## HfZrAg (P4/mmm)
PET-MAD-S 1.6 (machine-learned potential) results
unit cell volume: 125.5 Å³
number of formula units Z: 2
volume per atom: 20.92 Å³

## Mg3HfTi2N6 (C2/m)
PBEsol results
unit cell volume (24 atoms): 244.1 Å³

## SrCaMgPBi (Cmc2_1)
PBEsol results
unit cell volume (20 atoms): 569.7 Å³

## Sr2HfTiO6 (C2/m)
MACE-MPA-0 (machine-learned potential) results
unit cell volume: 261.6 Å³
number of formula units Z: 2

## Cs2PdI5 (P4/mmm)
r2SCAN+rVV10 results
unit cell volume (8 atoms): 356.6 Å³

## Fe3TlGe2 (P6/mmm)
PET-OMat-S (machine-learned potential) results
remark: not the ground state
unit cell volume: 94.75 Å³
number of atoms in the cell: 6

## Y3BiO7 (Cmcm)
PBEsol results
unit cell volume (Z = 4): 600.7 Å³

## Si2GeSn (P3m1)
PBE results
unit cell volume: 99.56 Å³
number of formula units Z: 1

## V2NbN3 (P-6)
r2SCAN results
unit cell volume (Z = 1): 60.52 Å³

## InGaAl2As2Sb2 (Pm)
r2SCAN results
unit cell volume: 219.6 Å³
number of formula units Z: 1

## Ti2B (R3m)
PBEsol results
unit cell volume (hexagonal axes, 18 atoms): 232.7 Å³

## LaRh2Bi2 (P2_1/m)
r2SCAN results
unit cell volume (Z = 2): 237.4 Å³

## Pr2Co2B2Cl (P-4m2)
r2SCAN results
unit cell volume: 122.7 Å³
number of formula units Z: 1

## zircon-type YAsO4 (I41/amd)
SevenNet-l3i5 (machine-learned potential) results
unit cell volume (24 atoms): 327.4 Å³

## IrOBr2 (Immm)
vdW-DF3-opt2 results
unit cell volume: 165.7 Å³
number of atoms in the cell: 8

## ZnSc8Ti9N18 (C2/m)
r2SCAN results
unit cell volume: 738.0 Å³
number of formula units Z: 2